## Zr5AlSb3 (space group P6_3/mcm, hexagonal)
DFT-r2SCAN results
unsigned quadrupole coupling constant (QCC) of Sb: 84.3 MHz
highest nuclear quadrupole resonance frequency of antimony: 24.7 MHz

## CaRhCuGe2 (space group I-4m2)
DFT-r2SCAN results
unsigned quadrupole coupling constant (QCC) of Ge: 27.6 MHz
highest nuclear quadrupole resonance frequency of germanium: 4.21 MHz

## C3H10Mn2N2Se2 (space group Cmc2_1, orthorhombic)
r2SCAN+rVV10 results
unsigned quadrupole coupling constant (QCC) of Mn: 17.0 MHz
highest nuclear quadrupole resonance frequency of manganese: 4.83 MHz
Se-site V_zz: 1.40 ×10²¹ V/m²
Se quadrupolar asymmetry parameter η_Q: 0.85

## Cs2VOF4·H2O (space group C2/c, monoclinic)
r2SCAN+U results
unsigned quadrupole coupling constant (QCC) of H: 0.238 MHz
highest nuclear quadrupole resonance frequency of hydrogen: 0.187 MHz

## BaTm2NiO5 (space group Pnma, orthorhombic)
r2SCAN+U results
unsigned quadrupole coupling constant (QCC) of Ni: 28.1 MHz
highest nuclear quadrupole resonance frequency of nickel: 14.1 MHz

## LuCu2 (space group Imma, orthorhombic)
DFT-r2SCAN results
unsigned quadrupole coupling constant (QCC) of Cu: 19.5 MHz
highest nuclear quadrupole resonance frequency of copper: 9.89 MHz

## CaZn2GaSi (space group I-4m2, tetragonal)
DFT-r2SCAN results
unsigned quadrupole coupling constant (QCC) of Zn: 14.6 MHz
highest nuclear quadrupole resonance frequency of zinc: 4.38 MHz
Ga-site V_zz: -7.67 ×10²¹ V/m²
Ga quadrupolar asymmetry parameter η_Q: 0.00
unsigned quadrupole coupling constant (QCC) of Ga: 31.7 MHz
highest nuclear quadrupole resonance frequency of gallium: 15.9 MHz

## Ba3InAlSi2 (space group Imm2, orthorhombic)
DFT-r2SCAN results
unsigned quadrupole coupling constant (QCC) of Al: 2.37 MHz
highest nuclear quadrupole resonance frequency of aluminum: 0.711 MHz

## ZrZn2 (space group P6_3/mmc, hexagonal)
DFT-r2SCAN results
unsigned quadrupole coupling constant (QCC) of Zn: 11.8 MHz
highest nuclear quadrupole resonance frequency of zinc: 3.55 MHz

## Mg(BF4)3 (space group P6_3/m, hexagonal)
r2SCAN+rVV10 results
unsigned quadrupole coupling constant (QCC) of B: 0.433 MHz
highest nuclear quadrupole resonance frequency of boron: 0.241 MHz

## La2NiPd3Al4 (space group P-4m2)
DFT-r2SCAN results
unsigned quadrupole coupling constant (QCC) of Ni: 6.47 MHz
highest nuclear quadrupole resonance frequency of nickel: 3.23 MHz

## NaRuF5 (space group C2/c, monoclinic)
DFT-r2SCAN results
unsigned quadrupole coupling constant (QCC) of Ru: 175 MHz
highest nuclear quadrupole resonance frequency of ruthenium: 50.0 MHz

## La2InGa4Al3 (space group P-4m2, tetragonal)
DFT-r2SCAN results
unsigned quadrupole coupling constant (QCC) of In: 137 MHz
highest nuclear quadrupole resonance frequency of indium: 22.8 MHz

## Ca2TiReO6 (space group P21/m)
r2SCAN+U results
unsigned quadrupole coupling constant (QCC) of Re: 177 MHz
highest nuclear quadrupole resonance frequency of rhenium: 52.7 MHz

## Sc2TiS4 (space group C2/m, monoclinic)
DFT-r2SCAN results
unsigned quadrupole coupling constant (QCC) of Ti: 25.2 MHz
highest nuclear quadrupole resonance frequency of titanium: 5.25 MHz

## Ag9In2Bi (space group P4/mmm, tetragonal)
DFT-r2SCAN results
unsigned quadrupole coupling constant (QCC) of Bi: 145 MHz
highest nuclear quadrupole resonance frequency of bismuth: 24.2 MHz

## MgZrZn6 (space group Amm2, orthorhombic)
DFT-r2SCAN results
unsigned quadrupole coupling constant (QCC) of Zr: 11.2 MHz
highest nuclear quadrupole resonance frequency of zirconium: 3.18 MHz

## BiAlS3 (space group Ama2, orthorhombic)
r2SCAN+rVV10 results
unsigned quadrupole coupling constant (QCC) of Al: 7.59 MHz
highest nuclear quadrupole resonance frequency of aluminum: 2.13 MHz

## Mg2IrAl (space group P6_3/mmc, hexagonal)
DFT-r2SCAN results
unsigned quadrupole coupling constant (QCC) of Al: 18.8 MHz
highest nuclear quadrupole resonance frequency of aluminum: 5.65 MHz

## Ti8NbBi2 (space group C2/m, monoclinic)
DFT-r2SCAN results
unsigned quadrupole coupling constant (QCC) of Bi: 56.7 MHz
highest nuclear quadrupole resonance frequency of bismuth: 9.20 MHz

## CsKHgF6 (space group P3m1)
DFT-r2SCAN results
unsigned quadrupole coupling constant (QCC) of K: 0.774 MHz
highest nuclear quadrupole resonance frequency of potassium: 0.387 MHz

## LaPt4Zn (space group Cmmm, orthorhombic)
DFT-r2SCAN results
unsigned quadrupole coupling constant (QCC) of Zn: 20.3 MHz
highest nuclear quadrupole resonance frequency of zinc: 5.47 MHz

## MoNiP8 (space group P-31c)
DFT-r2SCAN results
unsigned quadrupole coupling constant (QCC) of Ni: 0.773 MHz
highest nuclear quadrupole resonance frequency of nickel: 0.387 MHz

## Na2MnV2Se6 (space group C2/m, monoclinic)
DFT-r2SCAN results
unsigned quadrupole coupling constant (QCC) of Mn: 23.3 MHz
highest nuclear quadrupole resonance frequency of manganese: 6.58 MHz
V-site V_zz: -0.67 ×10²¹ V/m²
V quadrupolar asymmetry parameter η_Q: 0.56
unsigned quadrupole coupling constant (QCC) of V: 0.845 MHz
highest nuclear quadrupole resonance frequency of vanadium: 0.175 MHz